Calculated properties

At the r²SCAN+U level, the cerium titanium oxide Ce3TiO7 (Cmcm) shows an energy above hull (E_hull) of 31 meV atom⁻¹, a density of states at the Fermi level of 1.11 per eV per atom, a bare electronic specific heat coefficient γ of 28.7 mJ/(mol K²) and a ρ of 6.28 g/cm3.
At the r²SCAN level, the titanium nickel silicide TiNi2Si2 (I4/mmm) shows an energy above hull (E_hull) of 75 meV atom⁻¹, a cohesive energy per atom of 5.31 eV/atom, a density of states at the Fermi level of 0.71 per eV per atom, a bare electronic specific heat coefficient γ of 8.35 mJ/(mol K²) and a ρ of 5.78 g/cm3.
According to r²SCAN+rVV10, non-crystalline Al0.68Mg0.32O1.025N0.21 (remark: a learned potential made the glass) has a phonon entropy Sph (T = 300 K) of 1.68 k_B per atom and a zero point energy EZP of 86.9 meV atom⁻¹.
At the PBEsol, harmonic, at constant volume level, the zirconium gallium carbide Zr5Ga2C3 (R-3m) (element: Ga) shows a harmonic Cv(298 K) from PBEsol of 206 J/(mol K).
At the r²SCAN level, intermetallic Mn2RhPt9 (P4/mmm) shows an energy above hull (E_hull) of 10 meV atom⁻¹, a cohesive energy per atom of 5.60 eV/atom, a density of states at the Fermi level of 0.97 per eV per atom, a bare electronic specific heat coefficient γ of 27.4 mJ/(mol K²), a ρ of 18.19 g/cm3 and a formation enthalpy with spin-orbit coupling of -0.332 eV/atom.
At the r²SCAN level, Ca2RuO4 (P21/c) shows a CV at 50 K of 18.9 J/(mol K), a CV at 100 K of 58.8 J/(mol K), a CV at 200 K of 114.8 J/(mol K), a CV at 298 K of 140.7 J/(mol K), a CV at 600 K of 164.5 J/(mol K) and a CV at 1000 K of 170.8 J/(mol K).
According to r²SCAN, intermetallic TiAu4Al (Cmmm) has an energy above hull (E_hull) of 0.0 meV atom⁻¹, a cohesive energy per atom of 4.09 eV/atom, a density of states at the Fermi level of 0.22 per eV per atom, a bare electronic specific heat coefficient γ of 3.12 mJ/(mol K²), a ρ of 14.43 g/cm3 and a formation enthalpy with spin-orbit coupling of -0.458 eV/atom.
According to r²SCAN, intermetallic TiMoCo6 (Pmm2) has an energy above hull (E_hull) of 95 meV atom⁻¹, a cohesive energy per atom of 4.84 eV/atom, a density of states at the Fermi level of 0.80 per eV per atom, a bare electronic specific heat coefficient γ of 15.12 mJ/(mol K²) and a ρ of 8.69 g/cm3.
At the r²SCAN level, the cobalt palladium silicide CoPdSi (P4/nmm) shows an energy above hull (E_hull) of 54 meV atom⁻¹, a cohesive energy per atom of 4.95 eV/atom, a density of states at the Fermi level of 0.62 per eV per atom, a bare electronic specific heat coefficient γ of 4.38 mJ/(mol K²) and a ρ of 8.55 g/cm3.
According to PBEsol+DMFT, L10 NiCo ((1,1) superlattice) has a linear specific heat coefficient γ of 40.30 mJ/(mol K²).
According to r²SCAN, α-zirconium monosilicide (ZrSi) has a specific heat c at room temperature of 0.374 J/g·K and an electronic specific heat Cel of 0.4 J/(mol K).
According to PBEsol+DMFT, Pt5Ru (Cmmm) has a linear specific heat coefficient γ of 27.438 mJ/(mol K²).